Calculated properties

EuIrPt in Imma by r2SCAN meta-GGA -> net magnetisation 6.64 μB per formula unit